First-principles data

According to r2SCAN, ZnAu6Ag3 (P2_1/m) has a formation energy of -0.10 eV/atom.

According to r2SCAN+D4, InBiBa2Se5 (Cmc2_1) has a formation energy of -1.45 eV/atom.

At the r2SCAN level, MoBi6O12 (R-3) shows a formation energy of -1.48 eV/atom.

At the LDA level, Pb3SnSSe3 (R3m) (remark: doubtful: it includes the strain energy of another functional's geometry) shows a formation energy of -0.54 eV/atom.

At the PBEsol level, Si2SeO3 (C2) shows a formation energy of -2.17 eV/atom.

According to r2SCAN, TiNbC (P3m1) (1 + 1 superlattice) has a formation energy of -0.67 eV/atom.

At the r2SCAN+rVV10 level, Au2BaGeSe2S2 (C2) shows a formation energy of -0.81 eV/atom.

At the r2SCAN+rVV10 level, Fe2RuBa3O9 (P-3m1) shows a formation energy of -2.25 eV/atom.